Computed values

GGA-PBEsol gives tetragonal As1 Sn1 Sr1 (space group P4/nmm, tetragonal) an electrical resistivity at 300 K of 42.1 μΩ-cm.